{"compound": "Mg₂Pb₂Se₃Te", "space_group": "Cm", "method": "MS0", "mh* (harmonic average over directions) [m_e]": 0.335}
{"compound": "KYCdSe₃", "space_group": "Cmcm", "method": "r2SCAN+rVV10", "selenium 4p band centre (filled states only, valence band top at zero) [eV]": -1.68}
{"compound": "CsLiPuTe₃", "space_group": "Cmcm", "method": "r2SCAN+rVV10", "electron effective mass along c [m_e]": 2.0, "electron effective mass along the a axis [m_e]": 4.6}
{"compound": "Ca2ZnPN", "space_group": "P21/m", "method": "DFT-r2SCAN", "elastic stiffness C11 [GPa]": 126, "elastic stiffness C12 [GPa]": 46.0, "elastic stiffness C13 [GPa]": 41.1, "elastic stiffness C22 [GPa]": 179, "elastic stiffness C23 [GPa]": 27.5, "elastic stiffness C33 [GPa]": 110}
{"compound": "Ag₂CuAsS₄", "space_group": "I-4", "system": "(001) face, Cu (out of AgCu) termination above 2 S, from the bulk band edges", "method": "DFT-HSE06", "surface ionization potential (IP) [eV]": 5.79}
{"compound": "CaC₁₂", "space_group": "P6/mmm", "method": "r2SCAN+rVV10", "mean Bader charge on calcium atoms [e]": 1.32, "mean Bader charge on carbon atoms [e]": -0.11}
{"compound": "C17H20F2N4O3S", "space_group": "P1", "method": "r2SCAN+rVV10", "bulk modulus [GPa]": 15}
{"compound": "Th3P4-type Th₃Sb₄", "system": "calculated at 300 K", "method": "r2SCAN+rVV10", "percentage ratio of third-order to harmonic forces under classical thermal sampling": 15, "percentage contribution of four-phonon processes to the scattering of heat-carrying phonons": 5, "coherences' conductivity κC as a percentage of total lattice thermal conductivity": 6}